Simulation summary

At the r2SCAN level, Zr3Pt3Al2 (space group P63/mcm) shows a cell volume V (Z = 2) of 287.7 Å³. According to PET-OMat-S+D3(BJ) (machine-learned potential), YAlGa2N4 (space group Pm) has a cell volume V (8 atoms) of 101.7 Å³ and a volume per atom of 12.71 Å³. According to r2SCAN, Na2LaBiTe2S2 (space group P2/m) has a cell volume V (Z = 1) of 239.6 Å³. At the r²SCAN+rVV10 level, Rb4MgAs2 (space group R-3m) shows a cell volume V (hexagonal axes, Z = 3) of 896.7 Å³. At the WC level, Ba2CrNbO6 (space group Fm-3m) (remark: not the ground state) shows a cell volume V of 512.6 Å³, a number of formula units Z of 4 and a volume per atom of 12.81 Å³. According to LDA, B3 BeTe has a cell volume V of 171.9 Å³ and a number of atoms in the cell of 8. At the r2SCAN level, YSc2InN4 (space group Pmm2) shows a cell volume V (8 atoms) of 100.8 Å³ and a volume per atom of 12.60 Å³. At the PET-MAD-S 1.6 (machine-learned potential) level, ordered Sc0.25Ga0.25Al0.5N (space group P4mm) shows a cell volume V (8 atoms) of 75.04 Å³ and a volume per atom of 9.380 Å³. According to HSE06, V3SnO8 (space group Immm) has a cell volume V (24 atoms) of 245.9 Å³ and a volume per atom of 10.24 Å³. At the r2SCAN level, MgScAlS4 (space group Imma) shows a cell volume V (Z = 4) of 559.7 Å³. At the PBEsol level, HfZr3Cr2N6 (space group P-3m1) shows a cell volume V of 131.9 Å³ and a number of formula units Z of 1. According to MEAM (force field), FeCo3 (space group C2/m) has a cell volume V of 90.39 Å³ and a number of atoms in the cell of 8. At the MACE-MPA-0 (machine-learned potential) level, ScIr6AsP3 (space group P-6) shows a cell volume V (Z = 1) of 165.7 Å³. At the r2SCAN level, Mg4Zn3O7 (space group I4/mmm) shows a cell volume V (Z = 2) of 265.5 Å³. At the r2SCAN level, CaOs2O6 (space group P-31m) shows a cell volume V of 115.9 Å³, a number of atoms in the cell of 9 and a volume per atom of 12.88 Å³. According to PBEsol, CsKHfF6 (space group P3m1) has a cell volume V of 159.7 Å³ and a number of atoms in the cell of 9. According to rVV10, La4Se3SAt4 (space group Cm) has a cell volume V of 927.0 Å³ and a number of formula units Z of 2. According to HISS, Zn4Cu4As3P (space group I4mm) has a cell volume V of 364.9 Å³ and a number of formula units Z of 2. At the PET-OMAD-S (machine-learned potential) level, Li5In4 (space group P-3m1) shows a cell volume V (9 atoms) of 169.5 Å³. At the PBEsol level, KGdTe4 (space group P4/nbm) shows a cell volume V (Z = 2) of 399.2 Å³. According to r2SCAN, monoclinic InTaO4 has a cell volume V (Z = 2) of 145.3 Å³ and a volume per atom of 12.11 Å³. At the r2SCAN level, Ag2SnH6 (space group Fm-3m) shows a cell volume V (Z = 4) of 396.7 Å³. According to MS-B86bl, ordered Si0.5Ge0.5 (space group P-4m2) has a cell volume V of 172.2 Å³ and a number of atoms in the cell of 8. According to r2SCAN, BiMgO3 (space group P21/c) has a cell volume V of 256.0 Å³ and a number of atoms in the cell of 20. At the SCAN level, YHfAg4 (space group Cmmm) shows a cell volume V (12 atoms) of 231.9 Å³. According to r²SCAN+D4, zinc-blende CdTe has a cell volume V (Z = 4) of 278.5 Å³. According to r²SCAN+U, MnMo2Cl6 (space group P42/mmc) has a cell volume V (18 atoms) of 447.8 Å³. According to MACE-MPA-0 (machine-learned potential), L10 PdHg has a cell volume V (Z = 1) of 36.07 Å³. At the SevenNet-0 (machine-learned potential) level, Co2B (space group I4/mcm) shows a cell volume V of 104.2 Å³ and a number of atoms in the cell of 12. According to r2SCAN, In6N2P3Sb (space group Pm) has a cell volume V (Z = 1) of 277.8 Å³. According to r2SCAN, TaRuCoZn (space group F-43m) has a cell volume V (Z = 4) of 217.1 Å³. According to HSE06, YTlGeI6 (space group P312) has a cell volume V of 403.4 Å³ and a number of formula units Z of 1.